alpha-B2O3 (P3121) was studied in PBE0, where its calculated electronic band gap equals 9.2 eV. In experiments on B2O3 (P3121), the band gap is 9.0 eV (α, hexagonal).